{"formula": "CaSiF6", "sg": "P-31c", "xc": "r²SCAN", "conventional cell volume [Å³]": 206.7, "number of formula units Z": 2, "volume per atom [Å³]": 12.92}
{"formula": "Pt8In2Sb", "sg": "P4/mmm", "xc": "GGA-PBE", "volume of the unit cell [Å³]": 192.0, "number of atoms in the cell": 11}
{"formula": "CrB3", "sg": "R-3m", "xc": "r²SCAN", "conventional cell volume (hexagonal axes, 24 atoms) [Å³]": 189.6, "volume per atom [Å³]": 7.900}
{"formula": "Ag3BO3", "sg": "R-3c", "xc": "SevenNet-0 (machine-learned potential)", "cell volume (hexagonal axes) [Å³]": 1224, "number of atoms in the cell": 84, "volume per atom [Å³]": 14.57}
{"formula": "AlGeSe3", "sg": "P-31m", "xc": "r2SCAN+D4", "volume of the conventional unit cell (Z = 2) [Å³]": 236.3}
{"formula": "Cs2MnF2Cl4", "sg": "I4/mmm", "xc": "PBEsol+U", "unit cell volume [Å³]": 468.7, "number of atoms in the cell": 18}
{"formula": "Ca4C3", "sg": "R-3", "xc": "r²SCAN", "cell volume V (hexagonal axes) [Å³]": 1074, "number of formula units Z": 6, "volume per atom [Å³]": 25.56}
{"formula": "Cs2HfP2", "sg": "Ibam", "xc": "r2SCAN+rVV10", "cell volume [Å³]": 732.0, "number of atoms in the cell": 20}
{"formula": "W3NbO8", "sg": "P2/m", "xc": "PET-OMAD-S (machine-learned potential)", "unit cell volume [Å³]": 133.7, "number of formula units Z": 1, "volume per atom [Å³]": 11.15}
{"formula": "HfTiSi2O8", "sg": "Immm", "xc": "HSE", "unit-cell volume [Å³]": 229.9, "number of formula units Z": 2}
{"formula": "Si7C", "sg": "Amm2", "xc": "Tersoff (force field)", "cell volume (16 atoms) [Å³]": 274.7, "volume per atom [Å³]": 17.17}
{"formula": "InMoN2", "sg": "C2/m", "xc": "r²SCAN", "unit cell volume (16 atoms) [Å³]": 254.4, "volume per atom [Å³]": 15.90}
{"formula": "Li4MnBr6F", "sg": "F-43m", "xc": "r2SCAN+U+rVV10", "volume of the conventional unit cell (Z = 4) [Å³]": 1206}
{"formula": "BiOF", "sg": "P3m1", "xc": "SevenNet-l3i5+D3(BJ) (machine-learned potential)", "cell volume V [Å³]": 52.20, "number of formula units Z": 1, "volume per atom [Å³]": 17.40}
{"formula": "Cs4LiInSn3", "sg": "Cc", "xc": "r²SCAN", "conventional cell volume (36 atoms) [Å³]": 1602, "volume per atom [Å³]": 44.50}
{"formula": "CsRbAsH", "sg": "Cm", "xc": "r2SCAN+rVV10", "cell volume V (Z = 2) [Å³]": 246.6}
{"formula": "MgTe", "sg": "P-3m1", "xc": "r2SCAN+D3(BJ)", "volume of the conventional unit cell [Å³]": 131.0, "number of formula units Z": 2, "volume per atom [Å³]": 32.76}
{"formula": "YZrAs", "sg": "P4/nmm", "xc": "PET-MAD-S 1.6 (machine-learned potential)", "unit cell volume (Z = 2) [Å³]": 134.6}
{"formula": "AgInSn3", "sg": "C2/m", "xc": "GGA-PBEsol", "unit-cell volume [Å³]": 509.1, "number of atoms in the cell": 20}
{"formula": "Y2ZnAl", "sg": "Amm2", "xc": "r²SCAN", "cell volume V [Å³]": 193.4, "number of formula units Z": 2, "volume per atom [Å³]": 24.18}
{"formula": "Pt4Zn3Al", "sg": "I4/mmm", "xc": "r2SCAN+SOC", "volume of the conventional unit cell (16 atoms) [Å³]": 226.4, "volume per atom [Å³]": 14.15}
{"formula": "GaP", "sg": "P42/mnm", "xc": "PET-OMat-S (machine-learned potential)", "unit-cell volume (8 atoms) [Å³]": 176.3, "volume per atom [Å³]": 22.03}
{"formula": "CaSbO2Cl", "sg": "P21/m", "xc": "r2SCAN+D3(BJ)", "volume of the conventional unit cell [Å³]": 187.2, "number of formula units Z": 2}
{"formula": "Cs2TiI4Br2", "sg": "I4/mmm", "xc": "r2SCAN+rVV10", "unit-cell volume [Å³]": 700.6, "number of atoms in the cell": 18}